Computed values

Q: What does PBE+D3(BJ) give for TiMoS$_{3}$Se (P3m1, trigonal)?
A: The unit cell volume is 109.7 Å³ and the number of atoms in the cell is 6.